Computed values

- Na2WF4Cl2 (space group P4/mmm): PET-MAD-S 1.6 (machine-learned potential) (remark: doubtful: it relaxed to a cell whose proportions differ from the given one's by over 8%) volume of the conventional unit cell 181.7 Å³, number of atoms in the cell 9
- Li2Pd2H (space group P4/mmm): DFT-r2SCAN volume of the conventional unit cell 57.50 Å³, number of atoms in the cell 5